Computed values

Crystal & Space group & Theory & Result \\
\hline
K2InBr5 & C2 & AM05 & conventional cell volume (Z = 2) 674.2 Å³; volume per atom 42.14 Å³ \\
trigonal Zn₃S₂Te & P3m1, trigonal & Stillinger-Weber (force field) & conventional cell volume 137.3 Å³; number of atoms in the cell 6 \\
triclinic BaZnSn₂Se₆ & P1, triclinic & HSEsol & conventional cell volume (Z = 1) 284.6 Å³ \\
LaCo2B2 & I4/mmm & r²SCAN & conventional cell volume 131.9 Å³; number of formula units Z 2 \\
wurtzite GaAs & P6₃mc, hexagonal & PBE+D3(BJ) & conventional cell volume (4 atoms) 92.66 Å³; volume per atom 23.17 Å³ \\
tetragonal BaIr₂Sn₂ & P4/nmm, tetragonal & r2SCAN+rVV10 & conventional cell volume 229.5 Å³; number of atoms in the cell 10 \\
orthorhombic ordered Mg₀.₂Zn₀.₈O & Imm2, orthorhombic & r2SCAN+D3(BJ)-ATM & conventional cell volume 234.3 Å³; number of atoms in the cell 20 \\
trigonal ScGe₂SbSe₅ & P3m1, trigonal & rev-vdW-DF2 & conventional cell volume (9 atoms) 222.7 Å³ \\
monoclinic Y₅AsTe₅ & C2/m, monoclinic & r2SCAN+rVV10 & conventional cell volume (Z = 2) 665.7 Å³ \\
Y3PtGa3 & C2/m & r²SCAN & conventional cell volume 618.2 Å³; number of atoms in the cell 28 \\
Au6ZnCu & P4/mmm & r²SCAN & conventional cell volume (Z = 1) 131.3 Å³ \\
rhombohedral B₅N₂PAs₂ & R3m, rhombohedral & HSE & conventional cell volume (hexagonal axes) 301.0 Å³; number of formula units Z 3 \\